Calculated properties

The (191) facet of Pt<sub>8</sub>Al intermetallic (Cmmm) was studied in RPBE, where its RPBE adsorption energy of H equals -0.35 eV, its ΔE_OH* (RPBE) equals 0.09 eV and its ΔE_H* − ΔE_OH* from RPBE equals -0.44 eV.

Ca2MgCu2 (C2/c) was studied in RPBE, where its RPBE adsorption energy of H equals -0.37 eV.

The (010) facet of strontium niobium oxide Sr<sub>2</sub>NbO<sub>4</sub> (Cmce) (slab: large) was studied in RPBE, where its RPBE adsorption energy of H equals -0.61 eV.